Simulation summary

Task: estimate the PBE result for LiRhBe4 (space group F-43m).
Answer: ρ 4.28 g cm⁻³, energy above the convex hull of competing phases 54 meV per atom, cohesive energy per atom 3.99 eV atom⁻¹ and DOS at the Fermi level 0.49 per eV per atom

Task: estimate the r2SCAN+rVV10 result for Rb2AgAsCl6 (space group Fm-3m).
Answer: ρ 3.50 g cm⁻³, energy above the convex hull of competing phases 8 meV per atom and cohesive energy per atom 3.02 eV atom⁻¹

Task: estimate the r2SCAN result for LuW4N (space group I4/mmm).
Answer: ρ 17.06 g cm⁻³, energy above the convex hull of competing phases 134 meV per atom, cohesive energy per atom 7.39 eV atom⁻¹ and DOS at the Fermi level 0.43 per eV per atom

Task: estimate the r2SCAN result for Ti2NbH (space group I-4m2).
Answer: ρ 5.79 g cm⁻³, cohesive energy per atom 4.64 eV atom⁻¹ and DOS at the Fermi level 1.254 per eV per atom

Q: What does PBEsol give for CaFeH4 (space group Cmcm)?
A: The ρ is 3.44 g cm⁻³ and the DOS at the Fermi level is 0.34 per eV per atom.

Q: What does r2SCAN give for NaLiMoO4 (space group I212121) (no spin)?
A: The ρ is 3.47 g cm⁻³ and the cohesive energy per atom is 5.07 eV atom⁻¹.

Task: estimate the r2SCAN result for Al2SiO2N2 (space group Cmc21).
Answer: ρ 2.84 g cm⁻³, energy above the convex hull of competing phases 102 meV per atom and cohesive energy per atom 6.08 eV atom⁻¹
Experiment gives Al2SiO2N2 (phase not stated) a density of 3.1 g/cm³.

Task: estimate the r2SCAN result for Pr2Sc2As2O3 (space group I4/mmm).
Answer: ρ 5.64 g cm⁻³ and DOS at the Fermi level 0.066 per eV per atom

Q: What does PBE give for Np2SnO2 (space group I4/mmm)?
A: The ρ is 10.70 g cm⁻³, the energy above the convex hull of competing phases is -17 meV per atom, the cohesive energy per atom is 5.89 eV atom⁻¹ and the DOS at the Fermi level is 1.77 per eV per atom.

Q: What does LAK give for Li4ZnP2 (space group R3m)?
A: The ρ is 2.57 g cm⁻³.

Task: estimate the r2SCAN+U result for rhombohedral La2NiMnO6 (space group R-3).
Answer: ρ 6.95 g cm⁻³

Task: estimate the r2SCAN result for KCo3CrO8 (space group Cm).
Answer: ρ 5.10 g cm⁻³, energy above the convex hull of competing phases 38 meV per atom, cohesive energy per atom 4.76 eV atom⁻¹ and DOS at the Fermi level 0.21 per eV per atom

Q: What does r2SCAN give for HfFe4Si2 (space group Pnnm)?
A: The ρ is 8.37 g cm⁻³, the cohesive energy per atom is 5.28 eV atom⁻¹ and the DOS at the Fermi level is 0.42 per eV per atom.

Q: What does r2SCAN give for RbK2Li(SO4)2 (space group P-3m1)?
A: The ρ is 3.05 g cm⁻³, the energy above the convex hull of competing phases is 22 meV per atom and the cohesive energy per atom is 4.36 eV atom⁻¹.

Task: estimate the r2SCAN+rVV10 result for V2O3(OH) (space group Pm).
Answer: ρ 4.51 g cm⁻³, energy above the convex hull of competing phases 16 meV per atom, cohesive energy per atom 5.73 eV atom⁻¹ and DOS at the Fermi level 0.32 per eV per atom

Task: estimate the r2SCAN+rVV10 result for Ba2HfS4 (space group I4/mmm).
Answer: ρ 5.06 g cm⁻³, energy above the convex hull of competing phases 1 meV per atom and cohesive energy per atom 5.61 eV atom⁻¹

Q: What does r2SCAN give for Zr2BSe (space group P63/mmc)?
A: The ρ is 6.43 g cm⁻³, the cohesive energy per atom is 6.27 eV atom⁻¹ and the DOS at the Fermi level is 0.42 per eV per atom.

Task: estimate the r2SCAN result for cubic Laves phase YCo2 (space group Fd-3m).
Answer: ρ 7.44 g cm⁻³, cohesive energy per atom 4.61 eV atom⁻¹ and DOS at the Fermi level 1.05 per eV per atom

Task: estimate the PBE result for CaAs (space group P-62m).
Answer: ρ 3.58 g cm⁻³, energy above the convex hull of competing phases -38 meV per atom, cohesive energy per atom 3.53 eV atom⁻¹ and DOS at the Fermi level 0.09 per eV per atom

Q: What does PBE give for strontium telluride (space group P63/mmc)?
A: The ρ is 4.68 g cm⁻³, the energy above the convex hull of competing phases is 29 meV per atom and the cohesive energy per atom is 3.74 eV atom⁻¹.
In the lab, SrTe (Fm-3m) shows a cohesive energy of 165 kcal/mol, or 3.58 eV per atom. In the lab, SrTe (rock-salt, Fm-3m) shows a density of 4.83 g/cm³.

Task: estimate the r2SCAN result for Na2CdGeO4 (space group Pc).
Answer: ρ 4.21 g cm⁻³, energy above the convex hull of competing phases 0 meV per atom and cohesive energy per atom 4.08 eV atom⁻¹

Q: What does r2SCAN give for sodium thioantimonite (space group R3m)?
A: The ρ is 2.61 g cm⁻³, the energy above the convex hull of competing phases is 38 meV per atom and the cohesive energy per atom is 3.10 eV atom⁻¹.

Task: estimate the PBE result for LiCoPdF6 (space group P-31c).
Answer: ρ 4.61 g cm⁻³, energy above the convex hull of competing phases -4 meV per atom and cohesive energy per atom 3.77 eV atom⁻¹

Q: What does PBE+D3 give for niobium tetrabromide (space group C2/m)?
A: The ρ is 4.77 g cm⁻³.
In the lab, NbBr4 (orthorhombic) shows a density of 4.86 g/cm³ (X-ray density).

Task: estimate the r2SCAN result for Sr2BiSbO6 (space group P21/c).
Answer: ρ 6.80 g cm⁻³, energy above the convex hull of competing phases 5 meV per atom and cohesive energy per atom 4.78 eV atom⁻¹

Task: estimate the PBEsol result for ThMg3C (space group Cmcm).
Answer: ρ 4.93 g cm⁻³ and DOS at the Fermi level 0.46 per eV per atom

Task: estimate the LDA result for NaCd2 (space group Fd-3m).
Answer: ρ 6.09 g cm⁻³ and DOS at the Fermi level 0.26 per eV per atom

Task: estimate the r2SCAN+rVV10 result for ScI3Cl6 (space group R-3).
Answer: ρ 3.38 g cm⁻³ and cohesive energy per atom 2.74 eV atom⁻¹

Task: estimate the r2SCAN+rVV10 result for CsMnSbAs (space group P21/m).
Answer: ρ 5.03 g cm⁻³

Task: estimate the r2SCAN result for ScNi2Ge2 (space group I4/mmm).
Answer: ρ 6.87 g cm⁻³, energy above the convex hull of competing phases 35 meV per atom, cohesive energy per atom 4.81 eV atom⁻¹ and DOS at the Fermi level 0.72 per eV per atom

Task: estimate the r2SCAN result for CsIn4S5 (space group C2/m).
Answer: ρ 4.63 g cm⁻³ and cohesive energy per atom 3.34 eV atom⁻¹

Task: estimate the r2SCAN result for Rh3InPbS2 (space group R-3m).
Answer: ρ 8.97 g cm⁻³, energy above the convex hull of competing phases 23 meV per atom, cohesive energy per atom 4.47 eV atom⁻¹ and DOS at the Fermi level 0.23 per eV per atom